| Formula | Symmetry | Functional | Remark | Result |
|---|---|---|---|---|
| SnSi7 | Cm | r²SCAN | - | conventional cell volume 347.7 Å³; number of formula units Z 2; volume per atom 21.73 Å³ |
| BaAu2SiTe4 | I222 | HSE06 | - | conventional cell volume 539.2 Å³; number of formula units Z 2 |
| Mg56TiSi7N48 | F222 | r²SCAN | - | conventional cell volume 5107 Å³; number of atoms in the cell 448 |
| t-HfO2 | - | GGA-PBE | - | conventional cell volume 66.78 Å³; number of formula units Z 2 |
| Cu2TiIn | P63/mmc | r²SCAN | - | conventional cell volume 123.4 Å³; number of atoms in the cell 8 |
| Sc3RuPt2 | P-3m1 | PET-OMAD-S (machine-learned potential) | - | conventional cell volume 100.1 Å³; number of atoms in the cell 6 |
| TiNb2Ir9 | P-3m1 | PET-OMAD-S (machine-learned potential) | - | conventional cell volume (Z = 1) 173.3 Å³ |
| Na3AuTe2 | Ibam | r2SCAN+rVV10 | - | conventional cell volume 736.6 Å³; number of atoms in the cell 24 |
| SrZnPdGe2 | I-4m2 | r2SCAN+SOC | - | conventional cell volume 197.5 Å³; number of atoms in the cell 10 |
| CaFeF4 | I4/mcm | r2SCAN+U | - | conventional cell volume (24 atoms) 304.1 Å³ |
| LaYSc2Au4In4 | C2/m | vdW-DF2 | - | conventional cell volume 607.6 Å³; number of atoms in the cell 24 |
| Sr2AgSi | Amm2 | rev-vdW-DF2 | - | conventional cell volume 239.3 Å³; number of atoms in the cell 8 |
| NbV3O6 | R-3 | r2SCAN+U | - | conventional cell volume (hexagonal axes, 60 atoms) 649.2 Å³ |
| Li2PtCl6 | Fm-3m | r²SCAN | - | conventional cell volume (Z = 4) 855.6 Å³ |
| MoTa2NbC4 | Pmmm | GGA-PBEsol | - | conventional cell volume (8 atoms) 86.11 Å³; volume per atom 10.76 Å³ |
| Zr4P3O | Cmmm | GGA-PBEsol | - | conventional cell volume (Z = 2) 263.3 Å³; volume per atom 16.46 Å³ |
| Li2HgGeS2Se2 | Fmm2 | GGA-PBEsol | - | conventional cell volume (Z = 4) 717.9 Å³ |
| HoScB4 | Pbam | r²SCAN | - | conventional cell volume 270.5 Å³; number of atoms in the cell 24 |
| hexagonal Lu2O3 | - | GGA-PBE | - | conventional cell volume (Z = 1) 63.41 Å³ |
| HfNi4Au | F-43m | vdW-DF-C09 | - | conventional cell volume 304.2 Å³; number of formula units Z 4; volume per atom 12.67 Å³ |
| HfMoC2 | R3m | mBEEF | - | conventional cell volume (hexagonal axes) 134.4 Å³; number of formula units Z 3 |
| MnCo2Al4 | R-3m | HSE06 | not the ground state | conventional cell volume (hexagonal axes) 279.4 Å³; number of atoms in the cell 21 |
| SbGaSe2Te | R3m | PET-MAD-S 1.6+D3(BJ) (machine-learned potential) | - | conventional cell volume (hexagonal axes) 391.3 Å³; number of formula units Z 3 |
| CaTe3O8 | C2/c | r²SCAN | - | conventional cell volume (Z = 4) 647.0 Å³; volume per atom 13.48 Å³ |